Simulation summary

With DFT (r2SCAN), we obtain for Sc2ZnSi2 (P4/mbm) a Zn quadrupolar coupling magnitude of 2.65 MHz, a maximum zinc nuclear quadrupole resonance (NQR) frequency of 0.796 MHz, a Vzz at the Si nucleus of -3.40 ×10²¹ V/m² and a (Vxx − Vyy)/Vzz at the Si site of 0.16. With DFT (r2SCAN), we obtain for Ag3CrO4Cl (P4/nmm, #129) a Cl quadrupolar coupling magnitude of 0.716 MHz, a maximum chlorine nuclear quadrupole resonance (NQR) frequency of 0.358 MHz, a Vzz at the O nucleus of 3.28 ×10²¹ V/m², a (Vxx − Vyy)/Vzz at the O site of 0.32, an O quadrupolar coupling magnitude of 2.03 MHz and a maximum oxygen nuclear quadrupole resonance (NQR) frequency of 0.598 MHz.